crystal, space group, theory, result
Mn2Ni9In, P4/mmm, r²SCAN, E above hull 32 meV/atom; atomisation energy per atom 4.37 eV atom⁻¹; electronic density of states at the Fermi level N(EF) 0.54 per eV per atom; unenhanced Sommerfeld coefficient γ 15.2 mJ/(mol K²); crystallographic density Dx 8.94 g/cm3
TaW2Cr, F-43m, r²SCAN, E above hull 136 meV/atom; atomisation energy per atom 6.80 eV atom⁻¹; electronic density of states at the Fermi level N(EF) 0.50 per eV per atom; unenhanced Sommerfeld coefficient γ 4.68 mJ/(mol K²); crystallographic density Dx 16.29 g/cm3; SOC-corrected formation energy 0.051 eV atom⁻¹
La5Zn3, I4/mcm, r²SCAN, E above hull 60 meV/atom; atomisation energy per atom 3.21 eV atom⁻¹; electronic density of states at the Fermi level N(EF) 0.86 per eV per atom; unenhanced Sommerfeld coefficient γ 16.16 mJ/(mol K²); crystallographic density Dx 6.46 g/cm3
Mg3Ni2Pd, P4/mmm, r²SCAN, E above hull 54 meV/atom; atomisation energy per atom 3.38 eV atom⁻¹; electronic density of states at the Fermi level N(EF) 0.31 per eV per atom; unenhanced Sommerfeld coefficient γ 4.44 mJ/(mol K²); crystallographic density Dx 5.70 g/cm3
MgIn5S8, F-43m, r²SCAN, E above hull 39 meV/atom; atomisation energy per atom 3.53 eV atom⁻¹; electronic density of states at the Fermi level N(EF) 0.20 per eV per atom; unenhanced Sommerfeld coefficient γ 6.6 mJ/(mol K²); crystallographic density Dx 4.37 g/cm3
K2Au2PuTe4, C2/m, r2SCAN+rVV10, E above hull 26 meV/atom; atomisation energy per atom 3.46 eV atom⁻¹; electronic density of states at the Fermi level N(EF) 0.40 per eV per atom; unenhanced Sommerfeld coefficient γ 8.55 mJ/(mol K²); crystallographic density Dx 7.37 g/cm3; SOC-corrected formation energy -0.874 eV atom⁻¹
VMn5Si2, R-3m, r²SCAN, E above hull 27 meV/atom; atomisation energy per atom 4.08 eV atom⁻¹; electronic density of states at the Fermi level N(EF) 0.43 per eV per atom; unenhanced Sommerfeld coefficient γ 8.16 mJ/(mol K²); crystallographic density Dx 7.09 g/cm3
Sc4PSe3, Cmmm, r²SCAN, E above hull 7 meV/atom; atomisation energy per atom 5.23 eV atom⁻¹; electronic density of states at the Fermi level N(EF) 0.47 per eV per atom; unenhanced Sommerfeld coefficient γ 8.96 mJ/(mol K²); crystallographic density Dx 4.64 g/cm3